Fe3GaSi2 (P6/mmm) by PBEsol → density of states within about 0.4 eV of the Fermi level 0.629 states/eV per atom, spin polarisation near the Fermi level -55.55 %, largest spin moment on one atom 1.412 μB, magnetocrystalline anisotropy (positive for an easy axis) 0.112 meV/atom, magnetocrystalline anisotropy per volume (positive for an easy axis) 1.372 MJ/m³, orbital moment of the most magnetic element 0.050 μB
ordered In0.75Ga0.25P0.25As0.75 (Amm2) by PBEsol → lowest optical phonon at the zone centre (negative if imaginary) 38.36 cm⁻¹
Cu2HgSiSe4 (Pmn21) by r²SCAN + SOC (remark: The undoped crystal's own electrons and holes change the coefficient by 10 μV/K or more up to 10¹⁹ per cm³ at 600 K and up to 10²⁰ at 900 K, and the second set's often at heavier doping and lower temperature too. Those values, of which some even have their sign reversed, hang on the gap, and on giving electrons and holes the same relaxation time. r2SCAN usually makes a gap too narrow. HSE06 gives these bands a gap of 1.01 eV) → undoped carriers of each sign (300 K) 1.5e+16 per cm³, undoped carriers of each sign (600 K) 8.7e+17 per cm³, undoped carriers of each sign (900 K) 4.9e+18 per cm³
cubic perovskite SrTaO3 (Pm-3m), (100) surface by r2SCAN → work function 2.5 eV
YSc2Fe4Ni2Si6 (I4/mmm), double counting: fixed, bands: pbesol, kelvin: 300 by PBEsol+DMFT at 300 K with a fixed double counting, paramagnetic → paramagnet's gap by DMFT 0.0 eV, mass enhancement by DMFT 3.12, electronic heat capacity coefficient γ by DMFT, per formula unit 141.4 mJ/(mol K²), paramagnet's largest lasting local moment along one axis by DMFT 1.14 μB, largest instantaneous local moment along one axis by DMFT 2.06 μB
ordered BeSiAs0.5P1.5 (C2) by r2SCAN → vibrational free energy (50 K) 67 meV/atom, vibrational free energy (100 K) 66 meV/atom, vibrational free energy (200 K) 59 meV/atom, vibrational free energy (298 K) 44 meV/atom, vibrational free energy (600 K) -37 meV/atom, vibrational free energy (1000 K) -199 meV/atom
monoclinic Li3BN2, V_B defect by r²SCAN with HSE06 band edges (remark: further charges may be stable) → transition level above valence band (+3/+2) 0.34 eV, transition level below conduction band (+3/+2) 4.37 eV, transition level above valence band (+2/+1) 1.33 eV, transition level below conduction band (+2/+1) 3.37 eV, transition level above valence band (+1/0) 2.63 eV, transition level below conduction band (+1/0) 2.07 eV
TlBr3 (C2/m) by r²SCAN+rVV10 → mean Bader charge (Tl) 1.15 e, mean Bader charge (Br) -0.38 e
RbPb2NpI8 (P2/m) by r²SCAN+U → net magnetic moment 0.3 μB per atom
BaScTe3 (C2/m) by r²SCAN+rVV10 → mean electron effective mass 0.67 electron masses
Ti2NbMo (Cmcm) by r2SCAN → formation energy 0.0 eV per atom
HoMg(110) on a PdCoO2(01-12) substrate by r²SCAN+rVV10 → work of separation 3.64 J/m², shortest distance across 1.93 Å, contact potential -1.23 eV